Simulation summary

Within r2SCAN with HSE06 band edges, an Ag vacancy (V_Ag) in Al₂CuAgSe₄ (I4̄2m) is found to have a charge-state transition level (0/-1) referenced to the VBM of 0.14 eV and a charge-state transition level (0/-1) under the CBM of 1.60 eV.

Within DD-RSH-CAM, an Ag vacancy (V_Ag) in Al₂Ag₂TeS₃ (C2) (remark: further charges may be stable) is found to have a charge-state transition level (0/-1) referenced to the VBM of 0.59 eV and a charge-state transition level (0/-1) under the CBM of 2.52 eV.